Formula, Symmetry, Theory, Result
monoclinic MoTiGe4, No. 12, r²SCAN, volume of the unit cell (12 atoms) 185.6 Å³; volume per atom 15.47 Å³
Sr2AgZn, Fm-3m, LDA, volume of the unit cell 427.5 Å³; number of atoms in the cell 16
hexagonal Ag3Li, No. 194, PET-OMat-S (machine-learned potential), volume of the unit cell 136.8 Å³; number of formula units Z 2
monoclinic CoCd31O16Te16, No. 5, r²SCAN, volume of the unit cell (Z = 2) 3016 Å³
monoclinic Au4SrS3, No. 10, r²SCAN, volume of the unit cell 1548 Å³; number of atoms in the cell 64
monoclinic InNaRb2I2Cl2, No. 10, HSE06, volume of the unit cell (Z = 1) 318.0 Å³
SiSn, P63/mmc, PBE, volume of the unit cell 222.8 Å³; number of atoms in the cell 8; volume per atom 27.85 Å³
tetragonal ZnCdGeSiN4, No. 82, r²SCAN, volume of the unit cell 185.9 Å³; number of formula units Z 2
tetragonal Sc2S2Te, No. 139, SevenNet-l3i5 (machine-learned potential), volume of the unit cell 231.1 Å³; number of formula units Z 2; volume per atom 23.11 Å³
Ga5SbAs4, R3m, GFN1-xTB (tight binding), volume of the unit cell (hexagonal axes) 752.1 Å³; number of atoms in the cell 30; volume per atom 25.07 Å³
monoclinic Al2Ga5N5AsP, No. 8, PBEsol, volume of the unit cell (Z = 2) 377.6 Å³
rhombohedral Pb2CoFe4, No. 166, MACE-MPA-0 (machine-learned potential), "volume of the unit cell (hexagonal axes, Z = 3) 324.9 Å³; volume per atom 15.47 Å³"
TeAs2, P-3m1, LDA, volume of the unit cell (Z = 3) 218.7 Å³; volume per atom 24.30 Å³
hexagonal Ti3C2As, No. 194, r²SCAN, volume of the unit cell 146.2 Å³; number of atoms in the cell 12
cubic GaFeMnTi, No. 216, r²SCAN+rVV10, volume of the unit cell 216.2 Å³; number of atoms in the cell 16
hexagonal InAu5, No. 189, OFR2, volume of the unit cell (6 atoms) 106.1 Å³; volume per atom 17.68 Å³
PrSbTe, P4/nmm, PBEsol, volume of the unit cell 169.8 Å³; number of formula units Z 2
orthorhombic Cu2Pt2Pd, No. 65, r²SCAN, volume of the unit cell 140.3 Å³; number of formula units Z 2
Cu2CaSiTe4, I-42m, PBEsol, volume of the unit cell 461.9 Å³; number of formula units Z 2; volume per atom 28.87 Å³
orthorhombic Ti2Zr4Ge3, No. 38, r²SCAN, volume of the unit cell (Z = 2) 346.9 Å³
orthorhombic InS, Pnnm, LDA, volume of the unit cell (8 atoms) 179.5 Å³
chalcopyrite ZnSnP2, I-42d, r²SCAN+D3, volume of the unit cell 356.2 Å³; number of formula units Z 4
trigonal ordered Ge0.75Si0.25, No. 156, r²SCAN+rVV10, volume of the unit cell 87.92 Å³; number of atoms in the cell 4
monoclinic V3Sc2O8, No. 5, r²SCAN, volume of the unit cell 304.2 Å³; number of formula units Z 2
orthorhombic Sc5SbSe4, No. 71, r²SCAN, volume of the unit cell 428.0 Å³; number of formula units Z 2
hexagonal TlY2CsSe4, No. 187, r²SCAN, volume of the unit cell (Z = 1) 246.4 Å³
cubic potassium hexachlorostannate, No. 225, MACE-MPA-0+D3(BJ) (machine-learned potential), volume of the unit cell (Z = 4) 983.6 Å³; volume per atom 27.32 Å³
monoclinic ZnCu2GeSe3Te, No. 8, r²SCAN, volume of the unit cell (16 atoms) 369.1 Å³
trigonal Mg3Pt2, No. 164, AM05, volume of the unit cell 91.67 Å³; number of formula units Z 1
orthorhombic VTiSi, No. 62, r²SCAN, volume of the unit cell 171.6 Å³; number of formula units Z 4
zinc-blende magnesium sulfide, -, HSE06, volume of the unit cell 181.6 Å³; number of atoms in the cell 8; volume per atom 22.70 Å³
rhombohedral IrKS2, No. 166, SCAN, "volume of the unit cell (hexagonal axes, Z = 3) 235.8 Å³"